Computed values

According to r²SCAN+U+rVV10, CsScVBr$_6$ (space group P312, no. 149) has a mean atomic spin moment of vanadium including its induced spin density of 3 μB.
According to r²SCAN, AuSO$_4$ (space group C2/c, no. 15) has a mean atomic spin moment of gold including its induced spin density of 1 μB.
According to r²SCAN, Sr$_4$CaMn$_2$O$_6$S$_2$ (space group P$\bar{4}$m2, no. 115) has a mean atomic spin moment of manganese including its induced spin density of 3.99 μB.
At the r²SCAN level, VNi (space group Pmma, no. 51) (remark: The state that began with all its spins parallel has moments of quite other sizes, and lies 51 meV per spin above this order in r2SCAN, which is far less than in the model. So its spins don't follow the model, and none of these values can be relied on) shows a mean atomic spin moment of vanadium including its induced spin density of 1.09 μB.